First-principles data

LDA predicts that ClFK$_{2}$ [P4/mmm] (remark: doubtful: it includes the strain energy of another functional's geometry) has a ΔE$_{mix}$ vs. Fm-3m KCl and Fm-3m KF of 124.3 meV/atom.